Hole-type charge carriers in Mg$_{4}$Te$_{3}$Se [P-4m2, tetragonal] was studied in PBEsol on HSE06 bands + SOC, where its drift mobility along the a axis at 300 K equals 41 cm²/Vs and its 300 K charge-carrier drift mobility parallel to the c-axis equals 17 cm²/Vs.